DFT results

r²SCAN predicts that UAsP (P4/nmm) has a nearest-neighbour spacing d(As–As) of 2.76 angstrom and a distance between the nearest uranium and phosphorus atoms of 2.81 angstrom.

r²SCAN gives CsYHgF₆ (Imma) an energy above the hull (EAH) of 99 meV per atom, a cohesive energy (E_coh) of 4.30 eV/atom, a calculated density of 4.58 g/cc and a formation energy with SOC of -3.118 eV/atom.

r²SCAN+rVV10 predicts that Rb₄KTl₃Br₈ (R3̄m) has a Rb 4p orbital occupancy per atom of 6.0, a DOS-weighted average of E − E_VBM over occupied Rb 4p states of -9.42 eV, a K 3p orbital occupancy per atom of 6.0, a DOS-weighted average of E − E_VBM over occupied K 3p states of -12.13 eV, a Tl 6s orbital occupancy per atom of 2.0 and a DOS-weighted average of E − E_VBM over occupied Tl 6s states of -3.19 eV.

r²SCAN predicts that Y₆As₃PS₂ (C2/m) has a cell volume per atom of 23 Å³/atom.